Simulation summary

With PET-MAD-S 1.6 (machine-learned potential), we obtain for Al₂InF₉ (P-3m1, No. 164) a unit cell volume (Z = 1) of 162.0 Å³.

With DFT (r2SCAN), we obtain for BaCrF₆ (Fm-3m, No. 225) a unit cell volume of 687.0 Å³ and a number of formula units Z of 4.

With DFT (LDA), we obtain for zinc-blende gallium(III) antimonide a unit cell volume of 221.3 Å³ and a number of atoms in the cell of 8.

With PET-OMat-S (machine-learned potential), we obtain for BaRhSi (P2₁3, No. 198) a unit cell volume (Z = 4) of 297.8 Å³.

With DFT (r2SCAN), we obtain for LiMgCdIn (I-4m2, No. 119) a unit cell volume of 164.8 Å³ and a number of atoms in the cell of 8.

Calculations on B2 PtAl with DFT-PBE yield a unit cell volume of 29.44 Å³ and a number of formula units Z of 1.

With DFT (r2SCAN), we obtain for germanium(IV) oxide (C2/c, No. 15) a unit cell volume (Z = 16) of 630.7 Å³.

With DFT-PBEsol, we obtain for IrRhAl₂ (P4/mmm, No. 123) a unit cell volume of 53.01 Å³ and a number of formula units Z of 1.

With DFT (r2SCAN), we obtain for hexagonal trisodium antimonide (P6₃/mmc, No. 194) a unit cell volume of 233.0 Å³ and a number of formula units Z of 2.

With MACE-MPA-0 (machine-learned potential), we obtain for ScV₃O₆ (R3, No. 146) a unit cell volume (hexagonal axes) of 329.5 Å³ and a number of atoms in the cell of 30.

Calculations on lanthanum orthotantalate (Pna2₁, No. 33) with HSEsol yield a unit cell volume of 641.3 Å³, a number of atoms in the cell of 48 and a volume per atom of 13.36 Å³.

Calculations on lutetium monotelluride (P-6m2, No. 187) with MACE-MPA-0 (machine-learned potential) yield a unit cell volume (Z = 1) of 55.44 Å³.

With DFT-PBE, we obtain for CSi₅ (P31m, No. 157) a unit cell volume of 199.4 Å³ and a number of atoms in the cell of 12.

With PET-MAD-S 1.6 (machine-learned potential), we obtain for Rb₂LiAsF₆ (Fm-3m, No. 225) a unit cell volume (Z = 4) of 583.2 Å³ and a volume per atom of 14.58 Å³.

With DFT (r2SCAN), we obtain for Cu2O(SO4) (C2/m) a unit cell volume of 381.1 Å³ and a number of formula units Z of 4.

Calculations on MgCdZn₂O₄ (Pm, No. 6) with SevenNet-0 (machine-learned potential) yield a unit cell volume of 214.7 Å³ and a number of formula units Z of 2.

With SOGGA, we obtain for TaCr₆Ge₆ (P6/mmm, No. 191) a unit cell volume of 171.8 Å³ and a number of atoms in the cell of 13.

Calculations on BaAu2SnS4 (C2221) with DFT-PBE yield a unit cell volume (32 atoms) of 858.9 Å³ and a volume per atom of 26.84 Å³.

Calculations on ZrTiC2 (R-3m) with DFT (r2SCAN) yield a unit cell volume (hexagonal axes) of 139.4 Å³ and a number of atoms in the cell of 12.

Calculations on Mg₂SnSiO₆ (R3, No. 146) with rigid-ion Morse (force field) yield a unit cell volume (hexagonal axes) of 309.5 Å³ and a number of atoms in the cell of 30.

Calculations on GeSi₃ (I-42d, No. 122) with r2SCAN+rVV10 yield a unit cell volume (16 atoms) of 329.6 Å³ and a volume per atom of 20.60 Å³.

With DFT-PBEsol, we obtain for CeAuOS (Cmme, No. 67) a unit cell volume of 280.2 Å³ and a number of formula units Z of 4.

Calculations on Li₂CaOsO₆ (P2₁/c, No. 14) with DFT (r2SCAN) yield a unit cell volume (Z = 2) of 220.8 Å³.

With DFT-PBEsol, we obtain for CsZnInP₂ (C2/m, No. 12) a unit cell volume (20 atoms) of 549.8 Å³.